DFT results

With DFT (r2SCAN), we obtain for Cu₄MgNb₂Te₈ [No. 119] (temperature: 600, carriers: holes, doping: 19) a mobility of holes at 600 K by AMSET along the second-best axis of 42 cm²/(V s), a share of polar phonons in the pure crystal's scattering of holes at 600 K of 91 %, a rate at which polar phonons scatter holes in the pure crystal at 600 K of 61.6 per ps, a mobility with 10¹⁹ holes per cm³ at 600 K by AMSET of 19 cm²/(V s), a conductivity with 10¹⁹ holes per cm³ at 600 K by AMSET of 31 S/cm and a peak power factor with holes at 600 K by AMSET along the best axis of 24.4 μW/(cm K²).